Calculated properties

At the DFT (PBE) level, ScBe2C2 (P-3m1) shows a unit cell volume (5 atoms) of 45.65 Å³ and a volume per atom of 9.130 Å³.
At the r²SCAN+rVV10 level, TlOCl (P4/nmm) shows a volume of the conventional unit cell (6 atoms) of 101.5 Å³.
According to DFT (PBEsol), Cd3Pt2Au (P4/mmm) has a volume of the unit cell of 102.8 Å³ and a number of atoms in the cell of 6.
At the DFT (PBE) level, I (P3121) shows a cell volume V (9 atoms) of 432.4 Å³.
At the DFT-LDA level, MoCr3 (Cmcm) shows a conventional cell volume of 191.4 Å³ and a number of formula units Z of 4.
According to r2SCAN meta-GGA, Tl2BI6 (I-42m) has a unit cell volume of 1576 Å³ and a number of formula units Z of 4.
According to SCAN, α-Ge has a unit cell volume (8 atoms) of 182.3 Å³ and a volume per atom of 22.79 Å³.
According to PET-OMat-S (machine-learned potential), W5Ir4Ni (P4/mmm) has a cell volume V of 148.4 Å³ and a number of atoms in the cell of 10.
According to DFT (PBEsol), Mn3Fe3PdNi (Cmcm) has a cell volume V of 379.8 Å³ and a number of atoms in the cell of 32.
At the r2SCAN meta-GGA level, GaAlB2Sb4 (Cm) shows a conventional cell volume of 371.4 Å³, a number of formula units Z of 2 and a volume per atom of 23.21 Å³.
At the r2SCAN meta-GGA level, chalcopyrite CuAlS2 shows a unit cell volume (Z = 4) of 293.7 Å³.
At the HSE06 hybrid DFT level, Zr9VO20 (P1) shows a volume of the conventional unit cell of 346.5 Å³ and a number of formula units Z of 1.
At the MACE-MPA-0 (machine-learned potential) level, RePdAs (P-62m) (remark: doubtful: it relaxed to a cell whose proportions differ from the given one's by over 8%) shows a volume of the unit cell of 135.1 Å³ and a number of atoms in the cell of 9.
According to r²SCAN+D3(BJ), BiSb3SeTe5 (Cm) has a cell volume of 650.0 Å³ and a number of atoms in the cell of 20.
At the DFT (PBEsol) level, Na2BaSrB2O6 (Cm) shows a unit-cell volume (24 atoms) of 305.7 Å³.
At the r2SCAN meta-GGA level, Ni7Te4 (P-4m2) shows a unit cell volume (11 atoms) of 172.5 Å³.